r2SCAN meta-GGA run on rhombohedral Tl2(PF6)Cl (R-3m, rhombohedral) finished: E above hull = 29 meV per atom, cohesive energy per atom = 3.78 eV per atom, mass density = 5.24 g/cm3, DFT+SOC formation energy = -2.333 eV per atom
r2SCAN+U+rVV10 run on monoclinic Na2PbVCl8 (P2/m, monoclinic) finished: E above hull = 62 meV per atom, mass density = 3.25 g/cm3, DFT+SOC formation energy = -1.477 eV per atom
r2SCAN meta-GGA run on orthorhombic NaBaVO4 (Cmcm, orthorhombic) finished: E above hull = 80 meV per atom, cohesive energy per atom = 5.50 eV per atom, mass density = 3.82 g/cm3
r2SCAN meta-GGA run on SrP2O6 (P21) finished: E above hull = 13 meV per atom, cohesive energy per atom = 5.57 eV per atom, mass density = 3.20 g/cm3 [observed: SrP2O6 (amorphous): density = 3.2 g/cm³ (metaphosphate glass)]
r2SCAN+rVV10 run on tetragonal Fr3Ca2I2Br5 (I4/mmm, tetragonal) finished: E above hull = 0.0 meV per atom, mass density = 4.73 g/cm3, DFT+SOC formation energy = -2.101 eV per atom
r2SCAN+U run on trigonal Ni4B2S6O25 (P-3, trigonal) finished: E above hull = 0.0 meV per atom, mass density = 3.45 g/cm3
r2SCAN meta-GGA run on triclinic Y3NbO7 (P-1, triclinic) finished: E above hull = 7 meV per atom, cohesive energy per atom = 7.16 eV per atom, mass density = 5.37 g/cm3
r2SCAN+rVV10 run on monoclinic C15H14N2O5W (P21, monoclinic) finished: E above hull = 296 meV per atom, cohesive energy per atom = 5.14 eV per atom, mass density = 2.06 g/cm3, DFT+SOC formation energy = -0.260 eV per atom
r2SCAN meta-GGA run on trigonal Fr2NaCrH6 (P-3m1, trigonal) finished: E above hull = 0.0 meV per atom, mass density = 4.32 g/cm3, DFT+SOC formation energy = -0.263 eV per atom
r2SCAN+rVV10 run on orthorhombic In5P3S3 (Pmm2, orthorhombic) finished: E above hull = 42 meV per atom, cohesive energy per atom = 3.51 eV per atom, mass density = 4.39 g/cm3
r2SCAN+rVV10 run on monoclinic C5H4BrClCuN (P21/c, monoclinic) finished: E above hull = 286 meV per atom, cohesive energy per atom = 4.68 eV per atom, mass density = 2.57 g/cm3
r2SCAN+rVV10 run on orthorhombic C5H4N2O2 (Pnma, orthorhombic) finished: E above hull = 244 meV per atom, cohesive energy per atom = 5.15 eV per atom, mass density = 1.65 g/cm3
r2SCAN meta-GGA run on monoclinic Na2SrThO4 (P2/m, monoclinic) finished: E above hull = 48 meV per atom, cohesive energy per atom = 5.48 eV per atom, mass density = 5.63 g/cm3, DFT+SOC formation energy = -2.826 eV per atom
r2SCAN+U run on Nd2CuO4 (Cmce) (remark: 4f levels left out) finished: E above hull = 43 meV per atom, mass density = 7.52 g/cm3, non-4f contribution to the total magnetic moment = 0.00 μB per formula unit [observed: Nd2CuO4 (tetragonal, I4/mmm): density = 7.3 g/cm³]
r2SCAN+rVV10 run on monoclinic C6H12N2O8 (P21/c, monoclinic) finished: E above hull = 108 meV per atom, cohesive energy per atom = 4.58 eV per atom, mass density = 1.59 g/cm3
r2SCAN meta-GGA run on orthorhombic YRuO3 (Pnma, orthorhombic) finished: E above hull = 76 meV per atom, cohesive energy per atom = 6.23 eV per atom, mass density = 6.91 g/cm3
r2SCAN meta-GGA run on monoclinic DyHoO2Te (P21/m, monoclinic) (remark: 4f levels left out) finished: E above hull = 0.0 meV per atom, mass density = 8.06 g/cm3, DFT+SOC formation energy = -3.297 eV per atom
r2SCAN+rVV10 run on trigonal Cs2LaCeS4 (P-3m1, trigonal) finished: E above hull = 1 meV per atom, cohesive energy per atom = 4.97 eV per atom, mass density = 4.39 g/cm3
r2SCAN meta-GGA run on Ca3GeSi2O9 (P-1) finished: E above hull = 10 meV per atom, cohesive energy per atom = 6.02 eV per atom, mass density = 3.19 g/cm3
r2SCAN+rVV10 run on triclinic C5H6N3Br (P-1, triclinic) finished: E above hull = 280 meV per atom, cohesive energy per atom = 4.60 eV per atom, mass density = 1.94 g/cm3
r2SCAN+rVV10 run on CaGe3Br8 (R-3m) finished: E above hull = 14 meV per atom, cohesive energy per atom = 3.17 eV per atom, mass density = 4.14 g/cm3
r2SCAN meta-GGA run on Eu(HF2)2 (Fddd) finished: E above hull = 79 meV per atom, cohesive energy per atom = 4.22 eV per atom, mass density = 4.40 g/cm3
r2SCAN+U run on monoclinic Na2NiHfO4 (P2/m, monoclinic) finished: E above hull = 40 meV per atom, mass density = 6.36 g/cm3, DFT+SOC formation energy = -2.458 eV per atom
r2SCAN meta-GGA run on monoclinic Ac2MnSnS6 (P21/c, monoclinic) finished: E above hull = 2 meV per atom, cohesive energy per atom = 4.79 eV per atom, mass density = 5.73 g/cm3, DFT+SOC formation energy = -1.654 eV per atom
r2SCAN+rVV10 run on triclinic C14H11IN2S (P-1, triclinic) finished: E above hull = 249 meV per atom, cohesive energy per atom = 5.06 eV per atom, mass density = 1.90 g/cm3, DFT+SOC formation energy = 0.040 eV per atom
r2SCAN+rVV10 run on monoclinic C9H12N2O4 (Cc, monoclinic) finished: E above hull = 191 meV per atom, cohesive energy per atom = 4.76 eV per atom, mass density = 1.43 g/cm3
r2SCAN meta-GGA run on tetragonal KAc(CN2)2 (I422, tetragonal) finished: E above hull = 9 meV per atom, cohesive energy per atom = 5.66 eV per atom, mass density = 4.92 g/cm3, DFT+SOC formation energy = -0.813 eV per atom
r2SCAN+rVV10 run on trigonal AgMgBr3 (P-31m, trigonal) finished: E above hull = 41 meV per atom, cohesive energy per atom = 3.05 eV per atom, mass density = 4.69 g/cm3
r2SCAN+rVV10 run on monoclinic C18H16O3 (P21, monoclinic) finished: E above hull = 197 meV per atom, cohesive energy per atom = 5.14 eV per atom, mass density = 1.41 g/cm3
r2SCAN+rVV10 run on monoclinic Ba2Ag2Te3 (C2/m, monoclinic) finished: E above hull = 32 meV per atom, cohesive energy per atom = 3.84 eV per atom, mass density = 6.27 g/cm3, DFT+SOC formation energy = -1.220 eV per atom
r2SCAN+rVV10 run on monoclinic NbI3 (C2/m, monoclinic) finished: E above hull = 39 meV per atom, cohesive energy per atom = 3.38 eV per atom, mass density = 5.41 g/cm3, DFT+SOC formation energy = -0.577 eV per atom
r2SCAN+U run on V4O3F9 (C2) finished: E above hull = 5 meV per atom, mass density = 3.53 g/cm3